Calculated properties

Compound	Space group	Method	Result
NiZnSn2O6	R3, rhombohedral	SevenNet-l3i5 (machine-learned potential)	cell volume V (hexagonal axes) 351.7 Å³; number of formula units Z 3
GeSe	Pnma	PET-OMAD-S (machine-learned potential)	cell volume V 174.4 Å³; number of formula units Z 4
LiMnIrO6	P-31c, trigonal	PET-OMat-S (machine-learned potential)	cell volume V 201.8 Å³; number of formula units Z 2
Mg2ZnHgSe2Te2	Amm2	GGA-PBEsol	cell volume V 462.8 Å³; number of formula units Z 2; volume per atom 28.93 Å³
CsRb2MgCl5	Immm, orthorhombic	r²SCAN+rVV10	cell volume V (Z = 2) 556.6 Å³
Bi4CuRh4SnIr3Te3Se8	R3, rhombohedral	r²SCAN+rVV10	cell volume V (hexagonal axes, 72 atoms) 1495 Å³; volume per atom 20.76 Å³
ordered W0.5Mo0.5O3	P4mm, tetragonal	r²SCAN	cell volume V (8 atoms) 112.5 Å³; volume per atom 14.07 Å³
Ba5Ta4S15	P63/mmc	HSEsol	cell volume V (48 atoms) 1137 Å³
PtCd	R-3m, rhombohedral	CHGNet 0.3.0 (machine-learned potential)	cell volume V (hexagonal axes) 106.2 Å³; number of atoms in the cell 6; volume per atom 17.69 Å³
Ru3Co2Al5	P4/mmm, tetragonal	r²SCAN	cell volume V 125.4 Å³; number of atoms in the cell 10
PrSiI	P-3m1	rev-vdW-DF2	cell volume V 177.0 Å³; number of formula units Z 2
InBN2	P3m1, trigonal	GGA-PBEsol	cell volume V (4 atoms) 41.32 Å³
HfTiS4	P2_1/m, monoclinic	PBEsol+U+D3(BJ)-ATM	cell volume V 213.4 Å³; number of formula units Z 2
ZnSe	C2	rev-vdW-DF2	cell volume V (Z = 6) 251.0 Å³; volume per atom 20.92 Å³
InAl2P2As	I-4m2	GGA-PBEsol	cell volume V 273.7 Å³; number of atoms in the cell 12
CoNi2RhAl4	Imma, orthorhombic	PET-OMat-S (machine-learned potential)	cell volume V 396.7 Å³; number of formula units Z 4; volume per atom 12.40 Å³